Computed values

Within HSE06 with spin–orbit coupling, Cu2GeS3 (Imm2) is found to have a undoped Seebeck coefficient with scattering by density of states (600 K) of -400 μV/K and a undoped Seebeck coefficient with scattering by density of states (900 K) of -266 μV/K. Within HSE06 with spin–orbit coupling, As2Se3 (C2/m, no. 12) is found to have a undoped Seebeck coefficient with scattering by density of states (600 K) of -850 μV/K and a undoped Seebeck coefficient with scattering by density of states (900 K) of -561 μV/K. defect chalcopyrite HgIn2Se4 was studied in r2SCAN with spin–orbit coupling (remark: The undoped crystal's own electrons and holes change the coefficient by 10 μV/K or more up to 10¹⁸ per cm³ at 900 K, and the second set's often at heavier doping and lower temperature too. Those values hang on the gap, and on giving electrons and holes the same relaxation time. r2SCAN usually makes a gap too narrow. HSE06 gives these bands a gap of 1.33 eV), where its undoped Seebeck coefficient with scattering by density of states (600 K) equals -780 μV/K and its undoped Seebeck coefficient with scattering by density of states (900 K) equals -515 μV/K. K2Cu2ThS4 (C2/m, no. 12) was studied in HSE06 with spin–orbit coupling, where its undoped Seebeck coefficient with scattering by density of states (900 K) equals -536 μV/K. Ge2Sb2S5 (P-3m1) was studied in r2SCAN with spin–orbit coupling (remark: The undoped crystal's own electrons and holes change the coefficient by 10 μV/K or more up to 10²⁰ per cm³ at 300 K, up to 10²⁰ at 600 K and up to 10²¹ at 900 K, and the second set's often at heavier doping and lower temperature too. Those values, of which some even have their sign reversed, hang on the overlap, and on giving electrons and holes the same relaxation time. r2SCAN can close a real gap. HSE06 gives these bands a gap of 0.07 eV), where its undoped Seebeck coefficient with scattering by density of states (600 K) equals -2 μV/K and its undoped Seebeck coefficient with scattering by density of states (900 K) equals 1 μV/K. Within HSE06 with spin–orbit coupling, LiMg2Tl (Fm-3m, no. 225) is found to have a undoped Seebeck coefficient with scattering by density of states (300 K) of 0 μV/K, a undoped Seebeck coefficient with scattering by density of states (600 K) of 4 μV/K and a undoped Seebeck coefficient with scattering by density of states (900 K) of 9 μV/K. ordered ZnSnAs0.5P1.5 (C2, no. 5) was studied in HSE06 with spin–orbit coupling, where its undoped Seebeck coefficient with scattering by density of states (900 K) equals -749 μV/K. Within r2SCAN with spin–orbit coupling, Ag2HgGeSe2S2 (Fmm2, no. 42) (remark: The undoped crystal's own electrons and holes change the coefficient by 10 μV/K or more up to 10¹⁸ per cm³ at 300 K, up to 10¹⁹ at 600 K and up to 10²⁰ at 900 K, and the second set's often at heavier doping and lower temperature too. Those values, of which some even have their sign reversed, hang on the gap, and on giving electrons and holes the same relaxation time. r2SCAN usually makes a gap too narrow. HSE06 gives these bands a gap of 0.82 eV) is found to have a undoped Seebeck coefficient with scattering by density of states (300 K) of -331 μV/K, a undoped Seebeck coefficient with scattering by density of states (600 K) of -142 μV/K and a undoped Seebeck coefficient with scattering by density of states (900 K) of -93 μV/K. ordered Mg0.2Hg0.8S (I-4m2, no. 119) was studied in r2SCAN with spin–orbit coupling (remark: The undoped crystal's own electrons and holes change the coefficient by 10 μV/K or more up to 10¹⁹ per cm³ at 600 K and up to 10¹⁹ at 900 K, and the second set's often at heavier doping and lower temperature too. Those values, of which some even have their sign reversed, hang on the gap, and on giving electrons and holes the same relaxation time. r2SCAN usually makes a gap too narrow), where its undoped Seebeck coefficient with scattering by density of states (300 K) equals -573 μV/K, its undoped Seebeck coefficient with scattering by density of states (600 K) equals -266 μV/K and its undoped Seebeck coefficient with scattering by density of states (900 K) equals -171 μV/K. MoSeS (P-6m2) was studied in r2SCAN with spin–orbit coupling (remark: The undoped crystal's own electrons and holes change the coefficient by 10 μV/K or more up to 10¹⁸ per cm³ at 600 K and up to 10¹⁹ at 900 K, and the second set's often at heavier doping and lower temperature too. Those values hang on the gap, and on giving electrons and holes the same relaxation time. r2SCAN usually makes a gap too narrow. HSE06 gives these bands a gap of 0.97 eV), where its undoped Seebeck coefficient with scattering by density of states (900 K) equals -95 μV/K.